First-principles data

Calculations on CaZnRuSi2 (I-4m2) with WC yield a density of states within about 0.2 eV of the Fermi energy of 0.513 states/eV per atom. With LDA (VWN), we obtain for Zr4TlCdC2 (P-6m2) a density of states within about 0.2 eV of the Fermi energy of 0.597 states/eV per atom. Calculations on cubic Fe3Ge (Pm-3m, cubic) (uud spin arrangement) with GGA-PBEsol (remark: doubtful) yield a density of states within about 0.2 eV of the Fermi energy of 1.670 states/eV per atom and an energy difference E − E(ferromagnetic start) of 193.6 meV per Fe atom. With HSE, we obtain for cubic MgCu4Al (F-43m, cubic) a density of states within about 0.2 eV of the Fermi energy of 0.400 states/eV per atom. Calculations on cubic MgTiZn2(110) surface (Fm-3m, cubic) (film 6.7 angstroms in thickness) with mBEEF yield a density of states within about 0.2 eV of the Fermi energy of 0.669 states/eV per atom. With GGA-PBEsol, we obtain for monoclinic FeCo4Ga (C2/m, monoclinic) a density of states within about 0.2 eV of the Fermi energy of 1.010 states/eV per atom, a spin polarization P close to the Fermi level of -59.61 % and a largest on-site spin moment of 2.607 μB. With vdW-DF-cx, we obtain for YCo2P2 (I4/mmm) (-0.8% biaxial strain in the (100) plane) a density of states within about 0.2 eV of the Fermi energy of 0.486 states/eV per atom, a spin polarization P close to the Fermi level of -10.45 % and a largest on-site spin moment of 0.627 μB. Calculations on monoclinic Ba2Mg2ScBi4(001) surface (C2/m, monoclinic) (film 7.2 angstroms in thickness) with r²SCAN+SOC (remark: doubtful) yield a density of states within about 0.2 eV of the Fermi energy of 0.371 states/eV per atom. Calculations on YNi2B2 (Fddd) (-2% uniaxial strain along [001]) with HSE yield a density of states within about 0.2 eV of the Fermi energy of 0.325 states/eV per atom, a strain energy E_s of 2.318 meV per atom and a uniaxial stress (tension positive) of -3.131 GPa. With GGA-PBEsol, we obtain for tetragonal Pd2CuAl3(110) surface (P4/mmm, tetragonal) (film 8.6 angstroms in thickness) a density of states within about 0.2 eV of the Fermi energy of 0.320 states/eV per atom. With HSE12, we obtain for Pd2CuIn (I4/mmm) a density of states within about 0.2 eV of the Fermi energy of 0.192 states/eV per atom and an average electron speed at the Fermi level of 13.20 10⁵ m/s. With HSE, we obtain for HfZrNbN2 (R3m) a density of states within about 0.2 eV of the Fermi energy of 0.298 states/eV per atom. With GGA-PBEsol, we obtain for CdSe (Fm-3m) (+1% biaxial strain in the (001) plane) a density of states within about 0.2 eV of the Fermi energy of 0.306 states/eV per atom, an average electron speed at the Fermi level of 4.126 10⁵ m/s, an isotropically averaged Drude plasma energy of 2.107 eV, a bare in-plane plasma frequency ω_p,ab of 2.029 eV, a bare c-axis plasma frequency ω_p,c of 2.255 eV and an orientationally averaged ρλ figure of merit of 44.05 10⁻¹⁶ Ω m². With r²SCAN+SOC, we obtain for Ag3BiS4 (I-42m) a density of states within about 0.2 eV of the Fermi energy of 0.417 states/eV per atom. With vdW-DF2, we obtain for orthorhombic Zr2PtPd (Amm2, orthorhombic) a density of states within about 0.2 eV of the Fermi energy of 0.614 states/eV per atom and an average electron speed at the Fermi level of 3.376 10⁵ m/s. Calculations on hexagonal CaRh3Ge2 (P6/mmm, hexagonal) (-3% axial strain in the [0001] direction) with rSCAN (remark: doubtful: the k-mesh, or the interpolation on it, may be too coarse) yield a density of states within about 0.2 eV of the Fermi energy of 0.300 states/eV per atom. With LDA (VWN), we obtain for tetragonal MgRh4CoGa2 (P4/mmm, tetragonal) a density of states within about 0.2 eV of the Fermi energy of 0.831 states/eV per atom, a spin polarization P close to the Fermi level of -56.91 % and a largest on-site spin moment of 1.945 μB. Calculations on tetragonal WRu2Co (P4/mmm, tetragonal) with MS2 yield a density of states within about 0.2 eV of the Fermi energy of 0.742 states/eV per atom and an average electron speed at the Fermi level of 4.159 10⁵ m/s. Calculations on tetragonal Ti3Cu2Zn (P4/mmm, tetragonal) with r²SCAN+SOC yield a density of states within about 0.2 eV of the Fermi energy of 0.616 states/eV per atom, a largest on-site spin moment of 0.678 μB and a largest absolute orbital contribution to an atom's magnetic moment of 0.005 μB. With GGA-PBEsol, we obtain for InMnSn (P4/nmm) a density of states within about 0.2 eV of the Fermi energy of 0.614 states/eV per atom, a G_VRH of 38.53 GPa, a VRH Young's modulus of 96.04 GPa, an elastic stiffness constant C11 of 98.69 GPa, an elastic stiffness constant C12 of 40.11 GPa and an elastic stiffness constant C13 of 35.13 GPa. Calculations on tetragonal Ag4RhNi (I422, tetragonal) with AM05 yield a density of states within about 0.2 eV of the Fermi energy of 0.713 states/eV per atom, a spin polarization P close to the Fermi level of -19.83 % and a largest on-site spin moment of 0.502 μB. With GGA-PBEsol, we obtain for tetragonal BaLa2Cu (P4mm, tetragonal) a density of states within about 0.2 eV of the Fermi energy of 1.216 states/eV per atom, an average electron speed at the Fermi level of 2.984 10⁵ m/s, a G_VRH of 15.56 GPa, a VRH Young's modulus of 38.79 GPa, an elastic stiffness constant C11 of 53.55 GPa and an elastic stiffness constant C12 of 10.90 GPa. With GGA-PBEsol, we obtain for monoclinic InAu2Bi (Pm, monoclinic) (at a pressure of 8 GPa) a density of states within about 0.2 eV of the Fermi energy of 0.370 states/eV per atom and an average electron speed at the Fermi level of 9.771 10⁵ m/s. With MS-PBEl, we obtain for hexagonal CoCrN2 (P63mc, hexagonal) a density of states within about 0.2 eV of the Fermi energy of 0.517 states/eV per atom.